DFT results

r²SCAN+rVV10 run on alpha-nickel(II) sulfide (P63/mmc) finished: density ρ = 5.43 g/cm3, E_compound − E_competing phases = -26 meV/atom, atomisation energy per atom = 4.50 eV/atom [expt.: density 5.5 g/cm³ (NiAs type); NiS (millerite, R3m): cohesive energy 4.12 eV per atom]
optB86b-vdW run on boron phosphide (BP) (P-6m2), 2D sheet, 2L finished: energy of cleavage = 0.41 J/m2